First-principles data

Crystal; Functional; Interface energy E_int [J/m2]
Pt2Ga3 on GaN(000-1); r2SCAN; 1.46
CoAl on BP(110); r2SCAN; 2.13
MoPt2Si3 on O-terminated diamond(111); r2SCAN; -4.85
Mo2N on AlSb(001); r2SCAN; 0.88